Computed values

compound, space group, functional, remark, result
Li₃HoBi₂S₆, C2/m, r2SCAN, -, unit-cell volume (24 atoms) 506.4 Å³
Ba8Sb4OF2, I4/mmm, r²SCAN+rVV10, -, volume of the unit cell 1020 Å³; number of formula units Z 2
LaZnO₂, Amm2, r2SCAN, -, unit cell volume (160 atoms) 2338 Å³
PbTi₃O₇, P2₁/m, PBEsol, -, unit cell volume 265.4 Å³; number of formula units Z 2
KAgPCl6, C2, LDA, doubtful: it relaxed to a cell whose proportions differ from the given one's by over 8%, volume of the unit cell 429.7 Å³; number of formula units Z 2
Ba₁₉Ga₉N₉, C2/m, r²SCAN+rVV10, -, unit cell volume (Z = 4) 4185 Å³
VGa2O4, Imma, r2SCAN, -, unit cell volume (Z = 4) 296.9 Å³
AgFeS₂, P1, r2SCAN, -, cell volume (Z = 5) 416.4 Å³
CaIn₂Zn₄, I4/mmm, PET-MAD-S 1.6 (machine-learned potential), -, unit-cell volume (14 atoms) 282.3 Å³; volume per atom 20.16 Å³
SiO₂, Cc, PBE, -, unit cell volume (24 atoms) 371.7 Å³
Hf₃Tc₃ZnGe₂, P6̄2m, r2SCAN, -, cell volume (9 atoms) 147.3 Å³
Sr₂RuTaO₆, C2/m, r2SCAN, -, unit cell volume (20 atoms) 251.6 Å³
Sn₂GeSiSe₈, Cmm2, MACE-MPA-0 (machine-learned potential), -, unit cell volume 618.1 Å³; number of formula units Z 2
Sr₂AuSb, I4/mmm, SOGGA, -, unit cell volume (8 atoms) 232.1 Å³
Co3Ga, Pm-3m, OFR2, -, unit-cell volume 44.32 Å³; number of atoms in the cell 4
ordered Hg₀.₅Zn₀.₅S₀.₅Te₀.₅, R3m, LDA, -, unit cell volume (hexagonal axes) 309.6 Å³; number of atoms in the cell 12
Ag₂MnCr₂S₆, C2/m, r2SCAN, -, unit-cell volume 451.3 Å³; number of formula units Z 2; volume per atom 20.52 Å³
pyrite-type PtN₂, -, r2SCAN, -, conventional cell volume (Z = 4) 112.0 Å³
tetragonal BaWO₄, -, LDA, -, conventional cell volume 377.5 Å³; number of atoms in the cell 24
NbW2Mo3, Imma, r2SCAN, -, unit cell volume (Z = 4) 385.4 Å³
PbTi2O6, C2/m, r2SCAN, -, volume of the conventional unit cell 217.1 Å³; number of formula units Z 2
PbSi5N8, R-3m, PBEsol, -, volume of the unit cell (hexagonal axes) 394.8 Å³; number of formula units Z 3
Sc4SnO2Se, P-6m2, MACE-MPA-0 (machine-learned potential), -, volume of the unit cell (Z = 1) 131.2 Å³
Ba2PdTe, Imma, PBEsol, -, unit-cell volume 1208 Å³; number of atoms in the cell 32